Computed values

1. hafnium(IV) nitride [I-43d]: DFT (PBEsol) unit cell volume (Z = 4) 423.0 Å³, volume per atom 15.11 Å³
2. Sm3InC [Pm-3m]: DFT (PBEsol) unit cell volume (5 atoms) 123.7 Å³, volume per atom 24.74 Å³
3. Sc2Zr3Ni2 [C2/m]: r2SCAN meta-GGA unit cell volume 276.6 Å³, number of atoms in the cell 14
4. lead-tin yellow type I (Pb2SnO4) [P42/mbc]: r2SCAN meta-GGA unit cell volume (28 atoms) 492.2 Å³
5. body-centered cubic molybdenum: r2SCAN+rVV10 unit cell volume 31.06 Å³, number of atoms in the cell 2
6. Pd6SnSb2 [P-62m]: PET-OMat-S (machine-learned potential) unit cell volume 158.6 Å³, number of formula units Z 1, volume per atom 17.62 Å³
7. η-Zr3V3O: r2SCAN meta-GGA unit cell volume (Z = 16) 1785 Å³, volume per atom 15.94 Å³
8. Ti4GaAlN2 [P-6m2]: r2SCAN meta-GGA unit cell volume 103.8 Å³, number of formula units Z 1